Task: estimate the r²SCAN+rVV10 result for orthorhombic Br (bromine) in Cmce.
Answer: pressure derivative of the band gap -45.1 meV/GPa, theoretical change in band gap per unit volumetric strain 0.62 eV, theoretical rate of change of the minimum vertical gap with the natural logarithm of volume -0.10 eV and bulk modulus under hydrostatic loading 13.7 GPa
As measured, Br (Cmce) has a bulk modulus of 12.2 GPa (solid).

Q: What does r2SCAN meta-GGA give for orthorhombic La5In2Ga in Pbam?
A: The lanthanum 5d occupation number per atom is 2.2, the occupied La 5d band center relative to the Fermi level is -1.36 eV, the lanthanum 4f occupation number per atom is 0.1, the occupied La 4f band center relative to the Fermi level is -0.79 eV, the indium 5s occupation number per atom is 1.2 and the occupied In 5s band center relative to the Fermi level is -5.15 eV.

Task: estimate the r2SCAN meta-GGA result for cubic Laves phase GdMg2.
Answer: main component Vzz of the EFG tensor at Gd 6.66 ×10²¹ V/m², Gd quadrupolar asymmetry parameter ηQ 0.00, abs(CQ) for Gd 205 MHz, highest zero-field quadrupole resonance frequency of the Gd nuclei 102 MHz, main component Vzz of the EFG tensor at Mg 0.56 ×10²¹ V/m² and Mg quadrupolar asymmetry parameter ηQ 0.74

Q: What does r2SCAN meta-GGA give for tetragonal Y2Pt4InGe3 in P-4m2?
A: The Drude plasma frequency is 4.77 eV, the Fermi velocity vF (rms) is 5.70 ×10⁵ m/s, the ρ0 × λ is 12.8 ×10⁻¹⁶ Ω m², the ωp,min is 4.67 eV, the largest intraband plasma frequency is 4.82 eV and the ρλ product along the best axis is 11.7 ×10⁻¹⁶ Ω m².